Simulation summary

Compound; Space group; Method; Remark; Result
Ni5Cd; P-62m; MACE-MPA-0 (machine-learned potential); -; unit cell volume (Z = 1) 74.81 Å³
C; Fd-3m; r2SCAN+rVV10; -; "cell volume 45.04 Å³; number of atoms in the cell 8; volume per atom 5.630 Å³"
NiSi2; Cmce; TM; -; "unit cell volume 299.1 Å³; number of atoms in the cell 24; volume per atom 12.46 Å³"
RaB2O3F2; P31m; HSE; -; cell volume V (8 atoms) 92.64 Å³
Ga2Pt3Mn; P-3m1; GGA-PBEsol; not the ground state; "volume of the unit cell 87.57 Å³; number of atoms in the cell 6"
Sn2NaCsSe5; Cc; GGA-PBEsol; -; "unit-cell volume 1104 Å³; number of formula units Z 4"
Rh5RuTi2; I4/mmm; BEEF-vdW; -; cell volume (16 atoms) 230.5 Å³
Cd4S3Se; P3m1; r²SCAN; -; "unit cell volume 209.8 Å³; number of atoms in the cell 8; volume per atom 26.23 Å³"
YHTe2; P21/m; r2SCAN+D3(BJ); -; "volume of the conventional unit cell (8 atoms) 236.1 Å³; volume per atom 29.51 Å³"
V3AlFe2O12; Cmcm; r2SCAN+U; -; "conventional cell volume 830.2 Å³; number of formula units Z 4"
LiRu2CuO6; R32; GGA-PBE; -; unit cell volume (hexagonal axes, 30 atoms) 305.0 Å³
Ta3Co2Cu3; P-62m; r²SCAN; -; volume of the conventional unit cell (Z = 1) 112.1 Å³
ordered In0.5Al0.5Bi; Cm; MACE-MPA-0 (machine-learned potential); -; "conventional cell volume 289.3 Å³; number of atoms in the cell 8"
Pb6SiO8; F-43m; MACE-MPA-0+D3(BJ) (machine-learned potential); -; "volume of the conventional unit cell 1208 Å³; number of formula units Z 4"
EuF2; Fm-3m; vdW-DF-cx; -; "unit cell volume 194.2 Å³; number of atoms in the cell 12"
In3GaBi4; P-43m; GGA-PBEsol; -; "unit-cell volume 290.9 Å³; number of formula units Z 1"
ReNb3S8; R3m; vdW-DF3-opt2; -; "cell volume V (hexagonal axes) 664.3 Å³; number of atoms in the cell 36; volume per atom 18.45 Å³"
Ru5Ti; Cmmm; r2SCAN+SOC; -; conventional cell volume (12 atoms) 167.9 Å³
Ga12In8CuLa11O48; P1; r2SCANh; -; unit cell volume (Z = 1) 1080 Å³
Cd4SeTe3; I-42m; HISS+SOC; -; "unit-cell volume 529.3 Å³; number of formula units Z 2"
KFeGeO4; P321; r2SCAN+U; -; unit cell volume (Z = 2) 234.1 Å³
Sc4Zr2ZnGaC2; I4/mmm; r²SCAN; -; unit-cell volume (20 atoms) 358.8 Å³
RhKSe2; R3m; r²SCAN; -; volume of the conventional unit cell (hexagonal axes, 12 atoms) 276.0 Å³
NbInTlKTe4; I222; GGA-PBEsol; -; "cell volume 551.2 Å³; number of atoms in the cell 16"